DFT results

- PdRuY$_2$ in P4/mmm: r²SCAN shear modulus 45 GPa, Young's modulus 119 GPa